r2SCAN+U gives Sr4Mn3O10 [Cmce] a percent change of axes for 1 percent of volume (a) of 0.31, a percent change of axes for 1 percent of volume (b) of 0.24 and a percent change of axes for 1 percent of volume (c) of 0.46.
HSE06 gives MoO3 [Cc] (remark: doubtful) a lowest optical phonon at the zone centre (negative if imaginary) of 18.67 cm⁻¹.
r2SCAN+U gives rhodonite (MnSiO3) a rms displacement at 298 K (O, a) of 0.093 Å, a rms displacement at 298 K (O, b) of 0.094 Å and a rms displacement at 298 K (O, c) of 0.094 Å.
r²SCAN predicts that a (10-1)-oriented Ag3F8 surface [P21/c] (terminated by a half layer of Ag over AgF3) has a filled surface states above valence top of 0.26 eV, an empty surface states below conduction bottom of 0.15 eV and a tensile surface stress averaged over directions of -0.2 N/m.